Simulation summary

We ran PBEsol+D3 on CdIn2GeN4 (I-42m, no. 121) and found that its formation energy is -0.2 eV per atom. When HgGaCl (P3m1) is calculated with vdW-DF-cx, the formation energy is -0.4 eV per atom.